Ti2I3Br (#31); r2SCAN+U+rVV10; valence-band density-of-states effective mass 10 mₑ; effective density of states at the valence band edge at 300 K 7.9e+20 per cm³; spacing between the uppermost valence band and the next one of like spin 0.01 eV
Cu2Mg3Cl8 (C2/m); r2SCAN+rVV10; valence-band density-of-states effective mass 11 mₑ; effective density of states at the valence band edge at 300 K 8.7e+20 per cm³; energy offset between the first and second valence bands 0.01 eV
C8H10KNO6S (#2); r2SCAN+rVV10; valence-band density-of-states effective mass 14 mₑ; effective density of states at the valence band edge at 300 K 1.3e+21 per cm³; energy offset between the first and second valence bands 0.01 eV
C16H20Mo6N6O22Zn (#2); r2SCAN+rVV10; valence-band density-of-states effective mass 12 mₑ; effective density of states at the valence band edge at 300 K 1.1e+21 per cm³; energy offset between the first and second valence bands 0.03 eV
Zn2IrBr8 (C2/m); r2SCAN+rVV10; valence-band density-of-states effective mass 6.7 mₑ; effective density of states at the valence band edge at 300 K 4.3e+20 per cm³; spacing between the uppermost valence band and the next one of like spin 0.00 eV
HgTcF6 (#12); r2SCAN+rVV10; valence-band density-of-states effective mass 19 mₑ; effective density of states at the valence band edge at 300 K 2.1e+21 per cm³; spacing between the uppermost valence band and the next one of like spin 0.00 eV
Cd(HSO4)2 (#14); r2SCAN+rVV10; valence-band density-of-states effective mass 14 mₑ; effective density of states at the valence band edge at 300 K 1.3e+21 per cm³; energy offset between the first and second valence bands 0.00 eV
CuP2Se (Pbca); r2SCAN+rVV10; valence-band density-of-states effective mass 1.4 mₑ; effective density of states at the valence band edge at 300 K 4e+19 per cm³; energy offset between the first and second valence bands 0.00 eV
γ-Hf(H2PO4)(PO4)·2H2O; r2SCAN+rVV10; valence-band density-of-states effective mass 8.1 mₑ; effective density of states at the valence band edge at 300 K 5.8e+20 per cm³; energy offset between the first and second valence bands 0.02 eV
KSnBr2F (#11); r2SCAN+rVV10; valence-band density-of-states effective mass 2.6 mₑ; effective density of states at the valence band edge at 300 K 1e+20 per cm³; energy offset between the first and second valence bands 0.15 eV
zinc selenite (ZnSeO3) (#12); r2SCAN+rVV10; valence-band density-of-states effective mass 3.2 mₑ; effective density of states at the valence band edge at 300 K 1.4e+20 per cm³; energy offset between the first and second valence bands 0.54 eV
HfSnS4 (#10); r2SCAN+rVV10; valence-band density-of-states effective mass 3.1 mₑ; effective density of states at the valence band edge at 300 K 1.4e+20 per cm³; energy offset between the first and second valence bands 0.14 eV
TlCdBr2F (#11); r2SCAN+rVV10; valence-band density-of-states effective mass 5.8 mₑ; effective density of states at the valence band edge at 300 K 3.5e+20 per cm³; energy offset between the first and second valence bands 0.05 eV
LaAt3 (#63); r2SCAN+rVV10; valence-band density-of-states effective mass 0.83 mₑ; effective density of states at the valence band edge at 300 K 1.9e+19 per cm³; energy offset between the first and second valence bands 0.41 eV
PdTi2S6 (#2); r2SCAN+rVV10; valence-band density-of-states effective mass 3.1 mₑ; effective density of states at the valence band edge at 300 K 1.4e+20 per cm³; energy offset between the first and second valence bands 0.24 eV
phosphorus trioxide (P2O3) (#14); r2SCAN+rVV10; valence-band density-of-states effective mass 1.7 mₑ; effective density of states at the valence band edge at 300 K 5.3e+19 per cm³; energy offset between the first and second valence bands 0.14 eV